formula	symmetry	system	functional	remark	result
VP2O7	#2	-	r2SCAN+U	-	nearest neighbours (P–O) 1.50 Å; nearest neighbours (V–O) 1.85 Å
CdCl2	R-3m	sheet, 5 layers	r2SCAN+D3(BJ)	-	cleavage energy 0.21 J/m²
Y2TiAlN	#123	-	r2SCAN	-	field gradient Vzz (Al) -0.71 ×10²¹ V/m²; field gradient's asymmetry (Al) 0.00; quadrupole coupling size (Al) 2.53 MHz; highest NQR line (Al) 0.760 MHz; field gradient Vzz (N) -2.63 ×10²¹ V/m²; field gradient's asymmetry (N) 0.00
Ca2Pd6As5	I4/mmm	-	r2SCAN	-	magnetic moment 0.00 μB per atom
ordered HfIn0.8Al0.2	#123	-	r2SCAN	-	interband ε2 (3 eV) 16; interband ε2 (5 eV) 11
ordered RhIn0.75Al0.25	#123	-	r2SCAN	-	width of hyperbolic range 0.00 eV; mean interband ε2 from 800 to 2500 nm 25
rock-salt CaS	Fm-3m	temperature: 300	r2SCAN	-	lattice thermal conductivity in its best direction at 300 K by the Boltzmann equation in r2SCAN 27.10 W/(m K); mean lattice thermal conductivity with one isotope of each element at 300 K by the Boltzmann equation in r2SCAN 29.31 W/(m K); share of the heat-carrying phonons' scattering that is by four-phonon collisions at 300 K by the Boltzmann equation in r2SCAN 17.0 %; free path beyond which half of the heat is carried at 300 K by the Boltzmann equation in r2SCAN 42.1 nm; lattice thermal conductivity along a at 300 K by the Boltzmann equation in r2SCAN 27.10 W/(m K); lattice thermal conductivity along b at 300 K by the Boltzmann equation in r2SCAN 27.10 W/(m K)
Ba3Ca4Ag4	#71	-	r2SCAN	-	formation energy -0.18 eV per atom
ordered Ba0.5Sr0.5LaF5	#139	-	HSE06+BSE	doubtful	binding energy of the lowest direct exciton 1.519 eV; energy of the lowest bright exciton 6.556 eV; refractive index at 589 nm with excitons 1.609
ZnPd3O7	#2	-	r2SCAN	-	formation energy -0.66 eV per atom
Sb(0001) coating on rock salt-type NaF(001)	-	-	r2SCAN+rVV10	this method failed a lab check: a work of adhesion's change between two substrates	work of separation 0.18 J/m²; work of adhesion (at most twice the metal's surface energy) 0.18 J/m²; contact angle 114 degrees
interface of AlxGa1−xN (x = 0.75) with AlxGa1−xN (x = 0.5625), pseudomorphic on AlN(0001)	-	-	HSE06 + spin-orbit coupling	this method failed a lab check: barrier for holes	hole barrier from the first layer into the second -0.232 eV